First-principles data

r2SCAN gives NbV$_5$N$_3$ (#8) a volume of the unit cell of 195.9 Å³ and a number of atoms in the cell of 18.